HSE gives AcNaS<sub>2</sub> (space group I4<sub>1</sub>/amd, No. 141) a total spin moment of 0.00 μB per formula unit.

r²SCAN gives Sn<sub>4</sub>La<sub>10</sub>O<sub>3</sub> (space group I4/mmm, No. 139) a net magnetic moment of 0.00 μB per formula unit.

GGA-PBEsol predicts that NiPt<sub>4</sub>CrP (space group P4/mmm, No. 123) (remark: another spin order may be lower) has a net magnetic moment of 3.11 μB per formula unit.

HSE gives MnCo (space group P-3m1, No. 164) (remark: another spin order may be lower) a total magnetic moment per formula unit of 5.62 μB.

r2SCAN+rVV10 gives KBiHf2O6 (space group R3) a magnetic moment of 0.00 μB per formula unit.

r²SCAN gives Fe6Rh5Ir (space group Immm) a total magnetic moment of 26.55 μB/formula unit.

MGGAC gives ilmenite-type sodium manganese trichloride (remark: other calculations of this phase find no net moment) a net moment per formula unit of 5.00 μB.

r2SCAN+rVV10 predicts that TlCsTe<sub>2</sub> (space group I-4m2, No. 119) has a total magnetic moment of 0.00 μB per formula unit.